Simulation summary

Sr3Cu4Ga4 in Immm was studied in r2SCAN, where its E_hull equals 55 meV/atom, its cohesive energy (E_coh) equals 3.25 eV per atom, its density of states at the Fermi level equals 0.52 per eV per atom, its band-structure Sommerfeld coefficient γ_band equals 13.4 mJ/(mol K²) and its crystal density equals 5.58 g/cc.

Br₁₂RhS₂ in R-3m was studied in r²SCAN+rVV10, where its E_hull equals 67 meV/atom, its cohesive energy (E_coh) equals 2.10 eV per atom, its density of states at the Fermi level equals 0.58 per eV per atom, its band-structure Sommerfeld coefficient γ_band equals 20.4 mJ/(mol K²) and its crystal density equals 3.62 g/cc.

Nb₇Zn₆ in R-3m was studied in r2SCAN, where its E_hull equals 45 meV/atom, its cohesive energy (E_coh) equals 4.27 eV per atom, its density of states at the Fermi level equals 0.39 per eV per atom, its band-structure Sommerfeld coefficient γ_band equals 12.1 mJ/(mol K²) and its crystal density equals 8.35 g/cc.

Within r2SCAN, Ga2Ti5N3 in R-3m is found to have an E_hull of 13 meV/atom, a cohesive energy (E_coh) of 5.79 eV per atom, a density of states at the Fermi level of 0.56 per eV per atom, a band-structure Sommerfeld coefficient γ_band of 13.3 mJ/(mol K²) and a crystal density of 5.72 g/cc.